When Ag2Mn(BO3)2 (R-3) (at 600 K) is calculated with r²SCAN+U, the lattice thermal conductivity (a) is 2.1 W/(m K), the lattice thermal conductivity (b) is 2.1 W/(m K) and the lattice thermal conductivity (c) is 0.95 W/(m K). We ran r²SCAN+rVV10 on beta-tellurium monoiodide (C2/m) (at a temperature of 300 K) and found that its lattice thermal conductivity (a) is 0.42 W/(m K), its lattice thermal conductivity (b) is 1.9 W/(m K) and its lattice thermal conductivity (c) is 0.38 W/(m K).